Computed values

According to r²SCAN, AlGaPd6Ba2 [R-3m] has a plasmonic FOM (−Re ε/Im ε) at 633 nm of 0.12, a solar absorptance α_s (opaque) of 42 %, a luminous transmittance T_lum for a 10 nm thin film of 28 %, a hyperbolic spectral bandwidth Δ(ħω) of 0.00 eV and an average interband contribution to Im(ε) in the 800–2500 nm range of 43.
According to r²SCAN, Zn4Rh4Ba3 [I-43m] has a plasmonic FOM (−Re ε/Im ε) at 633 nm of 0.20, a solar absorptance α_s (opaque) of 41 %, a luminous transmittance T_lum for a 10 nm thin film of 25 % and an average interband contribution to Im(ε) in the 800–2500 nm range of 37.